{"formula": "KLuPo2", "sg": "R-3m", "xc": "r²SCAN+rVV10", "conduction-band effective mass parallel to the ab plane [m₀]": 0.37, "electron effective mass along the c axis [m₀]": 0.85}
{"formula": "AlWO4", "sg": "Cmmm", "xc": "r²SCAN+U", "11 component of the elastic stiffness tensor in Voigt notation [GPa]": 653, "12 component of the elastic stiffness tensor in Voigt notation [GPa]": 52.4, "13 component of the elastic stiffness tensor in Voigt notation [GPa]": 102, "22 component of the elastic stiffness tensor in Voigt notation [GPa]": 450, "23 component of the elastic stiffness tensor in Voigt notation [GPa]": 249, "33 component of the elastic stiffness tensor in Voigt notation [GPa]": 345}
{"formula": "NiF₃", "sg": "R3̄", "xc": "HSE12", "computed electronic band gap [eV]": 1.1}
{"formula": "WPaFe₂O₈", "sg": "I4̄m2", "xc": "r²SCAN+U", "electron DOS mass mde [m₀]": 6.1, "effective DOS Nc (T = 300 K) [cm^-3]": 3.8e+20, "energy difference from the first conduction band to the next with the same spin [eV]": 0.34, "hole mass [m₀]": 38, "mh* (DOS) [m₀]": 21, "effective density of states for holes at room temperature [cm^-3]": 2.3e+21}
{"formula": "Ag₃Cu₃Pt₂", "sg": "Fmmm", "xc": "r2SCAN meta-GGA", "cell volume per atom [Å3/atom]": 15}
{"formula": "GaCoMn₂N", "sg": "C2/m", "xc": "r2SCAN meta-GGA", "46 component of the elastic stiffness tensor in Voigt notation [GPa]": 11.8}
{"formula": "CdZnO2", "sg": "Pna21", "xc": "HSE06 + SOC", "intrinsic carrier concentration ni at T = 900 K [cm^-3]": 3.2e+15}
{"formula": "MnHfO₄", "sg": "P2/c", "case": "substitutional F impurity at the O site (next to 2 Hf and 1 Mn), sublattice concentration 1/16", "xc": "r²SCAN+rVV10", "remark": "not the ground state", "net magnetic moment of the simulation cell (spin only) [Bohr magnetons]": 13, "largest single-site spin moment (m_max) [Bohr magnetons]": 3.362}
{"formula": "MnCs₂Br₄Cl₂", "sg": "I4/mmm", "xc": "r²SCAN+U+rVV10", "chlorine electric field gradient (Vzz) [×10²¹ V/m²]": 18.9, "electric field gradient asymmetry η at the chlorine nucleus": 0.00, "magnitude of the Cl quadrupole coupling constant [MHz]": 37.4, "highest nuclear quadrupole resonance frequency of chlorine [MHz]": 18.7}
{"formula": "Pt₂MoSi₃", "sg": "Pmc2₁", "case": "neutral Pt-on-Si antisite (next to 2 Mo, 4 Pt and 2 Si), supercell size: 24 atoms", "xc": "DFT (PBEsol)", "density of states within about 0.4 eV of the Fermi energy [states/eV per atom]": 0.366}
{"formula": "VZr₆Te₂", "sg": "P6̄2m", "xc": "r2SCAN meta-GGA", "remark": "metallic, and in good metals electrons carry most of the heat", "B/G ratio": 2.15, "longitudinal acoustic velocity [km/s]": 4.92, "vt [km/s]": 2.64, "mean acoustic wave velocity [km/s]": 2.95, "Debye characteristic temperature [K]": 314, "minimum lattice contribution to the thermal conductivity [W m-1 K-1]": 0.73}
{"formula": "LuAlO3", "sg": "I4/mcm", "xc": "r2SCAN meta-GGA", "lutetium electric field gradient (Vzz) [×10²¹ V/m²]": -32.1, "electric field gradient asymmetry η at the lutetium nucleus": 0.00, "magnitude of the Lu quadrupole coupling constant [MHz]": 2712, "highest nuclear quadrupole resonance frequency of lutetium [MHz]": 581, "aluminum electric field gradient (Vzz) [×10²¹ V/m²]": -0.55, "electric field gradient asymmetry η at the aluminum nucleus": 0.00}